Computed values

HSE06 gives LiRh2Si (Immm) a volume of 11.7 Å³ per atom.
r²SCAN gives Sc₅BS₄ (I4/m) an interband ε2 (0.5 eV) of 14, an interband ε2 (0.75 eV) of 5.5, an interband ε2 (1 eV) of 2.7, an interband ε2 (1.25 eV) of 2.4, an interband ε2 (1.5 eV) of 5.9 and an interband ε2 (2 eV) of 9.0.
r²SCAN+rVV10 predicts that Fm-3m Co(111) on Pnma SrZnO2(001) (remark: this method failed a lab check: work of separation) has a work of separation of 1.70 J/m².
r²SCAN predicts that ordered CdSe₀.₁₂₅Te₀.₈₇₅ (Pmm2) (cell parameters taken from Hg₈SeTe₇) has a mean electron effective mass of 0.09 electron masses.
r²SCAN+rVV10 with HSE06 band edges predicts that P4/mbm KAlF4(102) on I-42d AgAlS2(110) has a valence offset (film less substrate) of -4.56 eV and a conduction offset (film less substrate) of 1.95 eV.
MACE-MPA-0 (machine-learned potential) gives Nb₃Ta₂TiC₃ (R3) a volume of 13.8 Å³ per atom.
r²SCAN+U gives VSbP₂O₈ (P2₁/m) (T = 300 K) a median free path (heat carriers) of 23 nm, a median speed (heat carriers) of 2.7 km/s and a median lifetime (heat carriers) of 8.4 ps.
r²SCAN predicts that ZnIr₂Ni (Cm) has an electrons per atom (filled shells, Ni 3d) of 8.9, a band centre from the Fermi level (filled shells, Ni 3d) of -1.77 eV, an electrons per atom (filled shells, Ir 5d) of 8.1, a band centre from the Fermi level (filled shells, Ir 5d) of -3.55 eV, an electrons per atom (filled shells, Zn 3d) of 10 and a band centre from the Fermi level (filled shells, Zn 3d) of -7.40 eV.
r²SCAN gives a neutral vacant germanium site (Va_Ge) (next to 1 Ge and 3 Si) in ordered Sn₀.₀₆₂₅Ge₀.₁₂₅Si₀.₈₁₂₅ (Cm) (32-atom simulation cell) (remark: doubtful: the cell, or its vacuum, may be too small for this result) a mean outward shift of the defect site's first shell of neighbours of 0.202 Å and a largest shift of a host atom of 0.862 Å.
r²SCAN predicts that anticotunnite Mg₂Si has a formation energy of -0.12 eV per atom. When Mg2Si (cubic, Fm-3m) is measured, the formation enthalpy is -63.59 kJ/mol.
r²SCAN predicts that TaYO₄ (Cmc2₁) has a distance to the next valence band of 0.00 eV.
MACE-MPA-0 (machine-learned potential) predicts that PdNiHf₈ (P4/mmm) (+2% [110] uniaxial strain, lateral dimensions fixed) has an energy relative to the unstrained cell of 3.977 meV/atom and a uniaxial stress, positive in tension of 3.139 GPa.